At the MACE-MPA-0 (machine-learned potential) level, A15 Ta3Sn shows a volume of the unit cell of 148.7 Å³ and a number of atoms in the cell of 8.
According to r2SCAN, N2 Si2 Th1 (#164) has a unit cell volume (5 atoms) of 83.45 Å³.